Simulation summary

Q: What does r²SCAN give for MgIr2Sn2 [Pmmn, #59]?
A: The total spin moment is 0.00 μB/formula unit.